Crystal, Space group, Method, Result
Zn₃O₄, No. 227, DFT-PBEsol, volume of the unit cell 594.1 Å³; number of formula units Z 8; volume per atom 10.61 Å³
MgVF₆, No. 225, DFT-PBEsol, volume of the unit cell 444.6 Å³; number of formula units Z 4
cubic Cs₂SnBr₆, -, MS2, volume of the unit cell (36 atoms) 1344 Å³
beta-InSe, No. 194, PET-OMAD-S+D3(BJ) (machine-learned potential), volume of the unit cell (Z = 4) 220.0 Å³